* orthorhombic molybdenum digermanide: r2SCAN mean phonon frequency ⟨ω⟩ for Mo atoms 219 cm-1, mean phonon frequency ⟨ω⟩ for Ge atoms 194 cm-1
* HgAg$_2$GeTeS$_3$(001) surface in Cm: r²SCAN+rVV10 surface energy σ 0.41 J m-2
* AlIrF6 in P21/c: r2SCAN magnetization M 0.00 Bohr magnetons per atom
* RhNi$_2$CoLa$_8$ in P2/m: r2SCAN (remark: elastically unstable) stiffness matrix element C$_{46}$ 1.2 GPa
* Sr2YFe2GaO7 in Cc: r²SCAN+U energy above the hull (EAH) 59 meV per atom, D$_{calc}$ 5.14 g/cm3
* W2MoSiC4 in P3m1, -1% biaxial strain in the (0001) plane: PBEsol mean density of states in a window of roughly ±0.4 eV centred on E$_F$ 0.494 states/eV per atom, strain energy E$_s$ 2.693 meV per atom, half-trace of the in-plane stress tensor (compression negative) -3.724 GPa
* Sr2LaIrO6 in R-3: r2SCAN formation energy -2.50 eV per atom
* C$_{14}$H$_{14}$N$_4$O$_6$ in P$\bar{1}$, +2.4% uniaxial strain along [010]: HSE06+BSE binding energy of the first direct exciton 1.634 eV
* KLaIn2Br6 in R3: r²SCAN+rVV10 number of 3p electrons per potassium atom in filled states 6.0, DOS-weighted average of E − E$_{VBM}$ over occupied K 3p states -12.78 eV, number of 5d electrons per lanthanum atom in filled states 1.6, number of 4f electrons per lanthanum atom in filled states 0.2, DOS-weighted average of E − E$_{VBM}$ over occupied La 4f states -1.71 eV, number of 5s electrons per indium atom in filled states 1.9
* BaSr(SeO₃)₂ in R3̄, rhombohedral, electrons as charge carriers: HSE06 + SOC S at carrier concentration 1e+18 cm⁻³ and T = 900 K -801 μV K⁻¹, S at carrier concentration 1e+19 cm⁻³ and T = 900 K -602 μV K⁻¹, S at carrier concentration 1e+20 cm⁻³ and T = 900 K -404 μV K⁻¹, S at carrier concentration 1e+21 cm⁻³ and T = 900 K -203 μV K⁻¹
* VZr$_2$HfTe$_8$ in P2/m: rVV10 bulk modulus K 32 GPa
* AlAg$_2$BS$_4$ in I$\bar{4}$: r2SCAN temperature coefficient of the band gap at 300 K -0.36 meV/K, zero-point renormalisation (ZPR) of E$_g$ -135 meV, ΔE$_g$ at 300 K relative to the static-lattice gap -191 meV, E$_g$(300 K) − E$_g$(0 K) -56 meV, average ion-clamped dielectric constant 6.10